Calculated properties

ilmenite zinc metastannate was studied in PBEsol, where its enthalpy of formation equals -1.61 eV/atom.